{"compound": "Cd3LiCsO4", "space_group": "Cm, monoclinic", "method": "r²SCAN shifted to the HSE06 gap", "calculated E_onset − E_g [eV]": 0.03, "threshold energy for direct absorption of 10 per micrometer [eV]": 3.10, "linear absorption coefficient (direct transitions, 589 nm) [per μm]": 0.00, "ideal PCE at 0.5 μm absorber thickness (direct transitions only) [%]": 16.0}
{"compound": "Nb3TiCN3", "space_group": "P3m1, trigonal", "method": "DFT (LDA)", "calculated bandgap [eV]": 0.0}
{"compound": "TaW4Mo", "space_group": "P-3m1", "system": "neutral Ta-on-W antisite (next to 3 Mo and 5 W), 36-atom cell", "method": "DFT-r2SCAN", "average outward displacement of the defect's nearest neighbors [Å]": 0.019, "displacement d_max of the most displaced host atom [Å]": 0.025}
{"compound": "(Ga0.94In0.06)2O3 glass", "method": "r²SCAN+rVV10", "remark": "a learned potential made the glass", "mass density ρ_m [g/cm^3]": 5.320, "Young's modulus [GPa]": 120.649, "cation coordination number (mean)": 4.692, "avg. bond length [Å]": 1.911, "energy of formation [eV atom⁻¹]": -1.988}